{"formula": "Cl8ThZr", "sg": "C2", "xc": "r2SCAN+rVV10", "volume of the unit cell [Å³]": 537.0, "number of formula units Z": 2}
{"formula": "Ca3Ge10Sr3", "sg": "C2", "xc": "HSE06", "unit cell volume (32 atoms) [Å³]": 781.6}
{"formula": "Cs2CuNbSe4", "sg": "Fddd", "xc": "LAK", "unit cell volume [Å³]": 2246, "number of atoms in the cell": 64, "volume per atom [Å³]": 35.09}
{"formula": "CoFe10Pt", "sg": "P-1", "xc": "r2SCAN", "volume of the conventional unit cell [Å³]": 144.5, "number of formula units Z": 1}